Simulation summary

1T-GeI2 / r²SCAN+rVV10 / m_h* (ab plane): 1.0 m_0 / m_h* along c: 1.2 m_0
monoclinic Mn2O13P4 (No. 14) / r²SCAN+U / hole effective mass along b: 35 m_0
KBr2F8 (C2/m) / r²SCAN+rVV10 / m_h* along c: 0.78 m_0 / m_h* normal to the bc plane: 35 m_0 / hole effective mass along b: 39 m_0
monoclinic Cd2K3Pb2Rb (No. 6) / r2SCAN / m_h* at 5° from [10−1]: 0.42 m_0 / hole effective mass along b: 1.0 m_0 / m_h* at 6° from [101]: 2.7 m_0
monoclinic N2TeThZr (No. 11) / r2SCAN / hole effective mass along b: 0.24 m_0 / m_h* at 6° from [101]: 1.1 m_0 / [10−1] hole mass: 2.5 m_0
Li3Sc3RhO8 (R-3m) / r2SCAN / m_h* (ab plane): 2.8 m_0
monoclinic CeNpP4Sr2 (No. 10) / r²SCAN+rVV10 / effective mass of holes in the a direction: 0.55 m_0 / hole effective mass along b: 1.9 m_0 / effective mass of holes along c*: 2.0 m_0
trigonal O8S2TlV (No. 147) / r²SCAN+U / m_h* (ab plane): 3.9 m_0